At the r2SCAN meta-GGA level, C1 Ru2 Si1 Th1 in Cmcm shows a solar absorptance α$_{s}$ (flat surface) of 47 %, a plasmonic figure of merit −ε′/ε″ at 450 nm of 0.00, a reflectance at 450 nm of 51 % and a reflectance difference between polarizations at 450 nm of 15 points. At the r2SCAN meta-GGA level, Al2 Ga1 Sc1 in P4/mmm shows a solar absorptance α$_{s}$ (flat surface) of 39 %, a plasmonic figure of merit −ε′/ε″ at 250 nm of 0.51, a reflectance at 250 nm of 60 % and a visible light transmission (VLT) at 10 nm film thickness of 10 %. At the r2SCAN meta-GGA level, Ga1 Ni1 Y1 in Pnma shows a solar absorptance α$_{s}$ (flat surface) of 41 %, a plasmonic figure of merit −ε′/ε″ at 633 nm of 0.18, a reflectance at 633 nm of 57 % and a visible light transmittance of a 10 nm thick film of 30 %. According to r2SCAN meta-GGA, Rh1 Si1 Sr1 in Pnma has a solar absorptance α$_{s}$ (flat surface) of 49 %, a plasmonic figure of merit −ε′/ε″ at 633 nm of 0.15, a reflectance at 633 nm of 50 %, a visible light transmission (VLT) at 10 nm film thickness of 37 %, a reflectance difference between polarizations at 633 nm of 15 points and a mean imaginary relative permittivity ε″ due to interband transitions in the 800–2500 nm range of 28.3. At the r2SCAN meta-GGA level, Al1 Pt2 Sc1 in P6$_{3}$/mmc shows a solar absorptance α$_{s}$ (flat surface) of 44 %, a plasmonic figure of merit −ε′/ε″ at 633 nm of 0.00, a reflectance at 633 nm of 50 %, a visible light transmission (VLT) at 10 nm film thickness of 32 %, a reflectance difference between polarizations at 633 nm of 1 points and a ratio of the second-largest to the largest principal plasma energy of 1. At the r2SCAN meta-GGA level, B1 Th2 in R$\bar{3}$m shows a solar absorptance α$_{s}$ (flat surface) of 35 %, a plasmonic figure of merit −ε′/ε″ at 633 nm of 0.24, a reflectance at 633 nm of 62 %, a reflectance difference between polarizations at 633 nm of 8 points and a ratio of the second-largest to the largest principal plasma energy of 1. At the r²SCAN+rVV10 level, Cd1 In1 Te5 Tl2 in Imm2 shows a solar absorptance α$_{s}$ (flat surface) of 59 %, a plasmonic figure of merit −ε′/ε″ at 633 nm of 0.00 and a reflectance at 633 nm of 26 %. According to r2SCAN meta-GGA, BaPd2As2 in P4/mmm has a solar absorptance α$_{s}$ (flat surface) of 53 %, a plasmonic figure of merit −ε′/ε″ at 633 nm of 0.00, a reflectance at 633 nm of 38 %, a visible light transmission (VLT) at 10 nm film thickness of 43 %, a reflectance difference between polarizations at 633 nm of 5 points and a ratio of the second-largest to the largest principal plasma energy of 1.